First-principles data

CaSi(BO3)2 (space group R-3), Al_Si center; r2SCAN with HSE06 band edges; zero phonon line (electron capture at charge 0) 6.09 eV; relaxation energy (electron capture at charge 0) 1.40 eV; mean phonon energy (electron capture at charge 0) 96 meV; lower bound on the Huang Rhys factor (electron capture at charge 0) 14.6; classical barrier to nonradiative capture (electron capture at charge 0) 3.93 eV; emission peak if radiative (electron capture at charge 0) 4.69 eV
K2CdO2 (space group Pbcn), V_O center; r2SCAN with HSE06 band edges (remark: further charges may be stable); zero phonon line (hole capture at charge 0) 1.68 eV; relaxation energy (hole capture at charge 0) 0.68 eV; mean phonon energy (hole capture at charge 0) 35 meV; lower bound on the Huang Rhys factor (hole capture at charge 0) 19.4; classical barrier to nonradiative capture (hole capture at charge 0) 0.36 eV; emission peak if radiative (hole capture at charge 0) 1.00 eV